* LaBiSb [Cmcm]: r²SCAN+rVV10 average Bader charge of La 1.43 e, average Bader charge of Bi -0.78 e, average Bader charge of Sb -0.64 e
* tetragonal La₅PS₄ [No. 139]: r²SCAN+rVV10 average Bader charge of La 1.61 e, average Bader charge of P -1.81 e, average Bader charge of S -1.56 e
* K2Se2O7 [C2/c]: DFT-r2SCAN average Bader charge of K 0.90 e, average Bader charge of Se 2.90 e, average Bader charge of O -1.09 e
* orthorhombic Y₂Sc₃Ge₄ [No. 62]: DFT-r2SCAN average Bader charge of Y 1.62 e, average Bader charge of Sc 1.49 e, average Bader charge of Ge -1.93 e
* Sc4InS2 [Cmcm]: DFT-r2SCAN average Bader charge of Sc 1.36 e, average Bader charge of In -1.94 e, average Bader charge of S -1.75 e
* rhombohedral Ca₂YRh₉ [No. 166]: DFT-r2SCAN average Bader charge of Ca 1.35 e, average Bader charge of Y 1.84 e, average Bader charge of Rh -0.50 e
* monoclinic RbNaLi₆Si₂O₈ [No. 12]: DFT-r2SCAN average Bader charge of Rb 0.83 e, average Bader charge of Na 0.88 e, average Bader charge of Li 0.89 e, average Bader charge of Si 3.29 e, average Bader charge of O -1.71 e
* tetragonal CuAu₇Ga₂Sb₂ [No. 139]: DFT-r2SCAN average Bader charge of Cu 0.40 e, average Bader charge of Au -0.41 e, average Bader charge of Ga 0.69 e, average Bader charge of Sb 0.54 e
* monoclinic La₂Pt₂Zn₃ [No. 12]: DFT-r2SCAN average Bader charge of La 1.44 e, average Bader charge of Pt -1.43 e, average Bader charge of Zn -0.01 e
* cubic CaCu₄In [No. 216]: DFT-r2SCAN average Bader charge of Ca 1.31 e, average Bader charge of Cu -0.32 e, average Bader charge of In -0.01 e
* monoclinic C₁₂H₁₄N₂ [No. 4]: r²SCAN+rVV10 average Bader charge of C 0.05 e, average Bader charge of H 0.07 e, average Bader charge of N -0.84 e
* Ta4Cr2Al3C3 [C2/c]: DFT-r2SCAN average Bader charge of Ta 1.12 e, average Bader charge of Cr 0.67 e, average Bader charge of Al -0.08 e, average Bader charge of C -1.85 e
* monoclinic Cs₂Ag₂PuTe₄ [No. 12]: r²SCAN+rVV10 average Bader charge of Cs 0.75 e, average Bader charge of Ag 0.10 e, average Bader charge of Pu 1.63 e, average Bader charge of Te -0.84 e
* orthorhombic Co₂Ni₅Cu [No. 71]: DFT-r2SCAN average Bader charge of Co 0.14 e, average Bader charge of Ni -0.06 e, average Bader charge of Cu 0.00 e
* PdTe2 [P-3m1]: r²SCAN+rVV10 average Bader charge of Pd -0.17 e, average Bader charge of Te 0.08 e
* orthorhombic SrCoGe₂ [No. 63]: DFT-r2SCAN average Bader charge of Sr 1.36 e, average Bader charge of Co -0.33 e, average Bader charge of Ge -0.51 e
* TmH2Br [R-3m]: r²SCAN+rVV10 average Bader charge of Tm 1.93 e, average Bader charge of H -0.64 e, average Bader charge of Br -0.65 e
* orthorhombic RuPdGaAl [No. 47]: DFT-r2SCAN average Bader charge of Ru -1.36 e, average Bader charge of Pd -1.17 e, average Bader charge of Ga 0.54 e, average Bader charge of Al 1.99 e
* ThReBr [P-3m1]: r²SCAN+rVV10 average Bader charge of Th 1.85 e, average Bader charge of Re -1.14 e, average Bader charge of Br -0.71 e
* monoclinic Ba₂Al₃Si₂ [No. 12]: DFT-r2SCAN average Bader charge of Ba 1.18 e, average Bader charge of Al 0.50 e, average Bader charge of Si -1.94 e
* tetragonal ordered CaGa₃.₅Al₀.₅ [No. 115]: DFT-r2SCAN average Bader charge of Ca 1.41 e, average Bader charge of Ga -0.55 e, average Bader charge of Al 1.06 e
* hexagonal Zr₂Zn₃Al [No. 194]: DFT-r2SCAN average Bader charge of Zr 1.10 e, average Bader charge of Zn -0.86 e, average Bader charge of Al 0.37 e
* monoclinic Tl₂LaInCl₆ [No. 14]: r²SCAN+rVV10 average Bader charge of Tl 0.75 e, average Bader charge of La 2.10 e, average Bader charge of In 0.82 e, average Bader charge of Cl -0.74 e
* triclinic LiMnH₄P₄O₁₄ [No. 2]: r²SCAN+U+rVV10 average Bader charge of Li 0.93 e, average Bader charge of Mn 1.98 e, average Bader charge of H 0.68 e, average Bader charge of P 3.89 e, average Bader charge of O -1.51 e
* orthorhombic BaCuScSe₃ [No. 63]: DFT-r2SCAN average Bader charge of Ba 1.45 e, average Bader charge of Cu 0.33 e, average Bader charge of Sc 1.81 e, average Bader charge of Se -1.19 e
* orthorhombic CaZnGe [No. 62]: DFT-r2SCAN average Bader charge of Ca 1.36 e, average Bader charge of Zn -0.05 e, average Bader charge of Ge -1.31 e
* orthorhombic Fr₂BePo₂ [No. 72]: r²SCAN+rVV10 average Bader charge of Fr 0.73 e, average Bader charge of Be 1.43 e, average Bader charge of Po -1.45 e
* hexagonal La₃RuPt₂Sn₃ [No. 189]: DFT-r2SCAN average Bader charge of La 1.50 e, average Bader charge of Ru -0.98 e, average Bader charge of Pt -1.55 e, average Bader charge of Sn -0.13 e
* tetragonal BaSrRu₂Si₂ [No. 99]: r²SCAN+rVV10 average Bader charge of Ba 1.12 e, average Bader charge of Sr 1.19 e, average Bader charge of Ru -1.06 e, average Bader charge of Si -0.10 e
* triclinic AgBi₃O₂(PO₄)₂ [No. 1]: DFT-r2SCAN average Bader charge of Ag 0.71 e, average Bader charge of Bi 2.05 e, average Bader charge of P 3.86 e, average Bader charge of O -1.46 e
* trigonal BaY₆Si₃B₆O₂₄F₂ [No. 156]: DFT-r2SCAN average Bader charge of Ba 1.66 e, average Bader charge of Y 2.32 e, average Bader charge of Si 3.32 e, average Bader charge of B 2.43 e, average Bader charge of O -1.60 e, average Bader charge of F -0.83 e
* monoclinic C₁₄H₁₂Br₂O₆Zn [No. 15]: r²SCAN+rVV10 average Bader charge of Zn 1.41 e, average Bader charge of H 0.28 e, average Bader charge of C 0.22 e, average Bader charge of O -1.27 e, average Bader charge of Br -0.08 e